Task: estimate the hybrid DFT (HSE06) result for an Au(i) center in glassy Ti–O (33.3 at.% Ti and 66.7 at.% O) (average over sites) (remark: this method failed its lab check; a learned potential made the glass).
Answer: effective correlation energy U (charge +2) -0.32 eV

Task: estimate the hybrid DFT (HSE06) result for a C(i) center in glassy Zn–Sn–O (20 at.% Zn, 20 at.% Sn and 60 at.% O) (average over sites) (remark: this method failed its lab check; a learned potential made the glass; only 1 of 6 sites gave a value).
Answer: effective correlation energy U (charge +3) -1.40 eV and effective correlation energy U (charge -1) 0.36 eV

Task: estimate the hybrid DFT (HSE06) result for a N(O) center in glassy Nb–O (28.6 at.% Nb and 71.4 at.% O) (average over sites) (remark: this method failed its lab check; a learned potential made the glass).
Answer: effective correlation energy U (charge 0) -1.28 eV